| compound | symmetry | functional | CBM deformation potential E_def [eV] |
|---|---|---|---|
| monoclinic SnGeTe₂ | P2₁/m | strained cells' levels (r2SCAN, without spin-orbit coupling) | 4.3 |